Calculated properties

| compound | symmetry | theory | remark | result |
|---|---|---|---|---|
| F6MnSr | #148 | r2SCAN+U | the magnetic order is undecided | total magnetic moment 3.00 μB/formula unit |
| Ga23N24O24SbZn24 | #8 | r²SCAN | - | total magnetic moment 0.00 μB per formula unit |
| CoO2 | #60 | r²SCAN | - | net moment 1.00 μB/formula unit |
| C2FeLiN4 | #58 | r²SCAN | - | total magnetic moment 0.00 μB per formula unit |
| CsSi3VO9 | P-6c2 | PBE+U | - | net moment per formula unit 0.00 μB |
| NiOsO4 | I41md | r2SCAN+U | - | magnetic moment 0.03 μB per formula unit |
| CoO6Pb2Te | #148 | r2SCAN+U | - | net moment per formula unit 0.00 μB |
| As3NaNi4 | #123 | r²SCAN | - | net moment per formula unit 0.00 μB |
| BaGePd | #198 | r²SCAN | - | total spin moment per formula unit 0.00 μB |
| Li2NbVO4 | P63/mmc | r²SCAN | the magnetic order is undecided | magnetic moment per formula unit 0.00 μB |
| Al2IrO6 | P42/mnm | r²SCAN | - | magnetic moment 0.00 μB per formula unit |
| LuSc2SbO7 | Cmcm | r²SCAN | - | M_tot per f.u. 0.00 Bohr magnetons |
| FeGe2LaPd | #22 | PBE | - | M_tot per f.u. 0.00 Bohr magnetons |
| GeO4Te | #11 | r2SCAN+rVV10 | - | total spin moment 0.00 μB/formula unit |
| Lu3O6Y | #11 | r2SCAN+rVV10 | - | magnetic moment 0.00 μB per formula unit |
| LaO12Ti4Y3 | #6 | r2SCAN+U | - | magnetic moment 4.0 μB per formula unit |
| F4LiLu | #88 | PBE | - | magnetic moment per formula unit 0.00 μB |
| ZrVSe4 | P2/m | r2SCAN+rVV10 | - | total magnetic moment 1.12 μB/formula unit |
| Ag3Sb3Te2 | #123 | r²SCAN | - | total spin moment per formula unit 0.00 μB |
| LiN2Nb | #109 | r2SCAN+rVV10 | - | net magnetic moment 0.00 μB/formula unit |
| BIr4Mg2Tm | #10 | r²SCAN | 4f moments left out | total magnetic moment 0.00 μB/formula unit |
| NiSiTi | #160 | r²SCAN | - | net moment 0.00 μB/formula unit |
| B2FeRuSr | #119 | PBEsol | another spin order may be lower | total magnetic moment per formula unit 1.26 μB |
| LiZn3InS5 | P1 | r²SCAN | - | total spin moment 0.00 μB per formula unit |